{"compound": "La-Y-Sn compound La3Y2Sn3", "space_group": "P6_3/mcm", "method": "r2SCAN", "volume dependence of the magnetic moment, ∂ln m/∂ln V": 0.92, "B [GPa]": 51.2}
{"compound": "TbNi2Ge2 (terbium nickel germanide)", "space_group": "I4/mmm", "method": "r2SCAN", "G-modulus [GPa]": 55.3, "E-modulus [GPa]": 145, "Poisson ratio (ν)": 0.31, "density ρ [g/cm3]": 8.80, "B [GPa]": 131, "universal anisotropy index A^U": 0.21}
{"compound": "CaLaCuSe3 (calcium lanthanum copper selenide)", "space_group": "Cmcm", "method": "r²SCAN+rVV10", "ratio of bulk modulus to shear modulus": 2.24, "speed of longitudinal sound waves [km/s]": 3.89, "v_t [km/s]": 2.06, "mean sound velocity v_m [km/s]": 2.30, "θ_D [K]": 235, "minimum lattice thermal conductivity [W/m·K]": 0.52}
{"compound": "Cu5Si (copper silicide)", "space_group": "P-62m", "method": "MACE-MPA-0 (machine-learned potential)", "V/N [A^3/atom]": 11.9}
{"compound": "CoNbP2S2Ta2", "space_group": "R3m", "method": "PBEsol", "magnetic moment per atom [μ_B/atom]": 0.00}
{"compound": "AgOSeY", "space_group": "P4/nmm", "method": "r2SCAN", "ε_∞": 6.81, "lattice contribution to the permittivity ε_latt": 19.6, "refractive index (RI)": 2.61, "birefringence Δn": 0.080, "optical reflectivity at photon energies below E_g": 0.199, "electronic polarizability α_e [Å³ per formula unit]": 11.5}
{"compound": "BaS3", "space_group": "P-421m", "system": "S vacancy, site 4e at 0.18 0.68 0.48, in the growth that favours it most", "method": "r²SCAN+rVV10 with HSE06 band edges", "remark": "further charges may be stable", "midgap formation energy [eV]": 0.80}
{"compound": "BBaO4Sb", "space_group": "Pnma", "system": "hole-type charge carriers", "method": "r²SCAN with spin–orbit coupling", "thermopower at 900 K for a doping level of 1e+18 cm⁻³ [μV K⁻¹]": 807, "thermopower at 900 K for a doping level of 1e+19 cm⁻³ [μV K⁻¹]": 609, "thermopower at 900 K for a doping level of 1e+20 cm⁻³ [μV K⁻¹]": 410, "thermopower at 900 K for a doping level of 1e+21 cm⁻³ [μV K⁻¹]": 208}